Computed values

Calculations on rhombohedral Ti₄SnC₃ in R3̄m with PET-OMAD, harmonic, at constant volume, on a structure that the potential relaxed and DFT didn't yield a harmonic heat capacity at 298 K by a learned potential of 149.6 J/(mol K). Calculations on tetragonal Ta₂O₅ in I4̄ with r2SCAN, harmonic yield a ratio of the lowest phonon gap's upper edge to its lower (1 if there is no gap) by r2SCAN of 1.01, a zero-point energy by r2SCAN of 69.1 meV per atom and a vibrational entropy at 298 K by r2SCAN of 142.1 J/(mol K). As measured, Ta2O5 (β) has a standard entropy of 143.1 J/(mol K) (298 K). Calculations on hexagonal TiN in P6₃/mmc with a learned potential, harmonic, at constant volume, on a structure that the potential relaxed and DFT didn't yield a harmonic heat capacity at 298 K by a learned potential of 36.0 J/(mol K). Experiment gives TiN (rock-salt, Fm-3m) a heat capacity of 37.07 J/(mol K) (298 K). Calculations on chalcopyrite-type CuPN₂ with PBEsol, quasi-harmonic to first order, at constant pressure, with the electrons' part, if any yield a heat capacity at constant pressure at 300 K by PBEsol of 65.6 J/(mol K).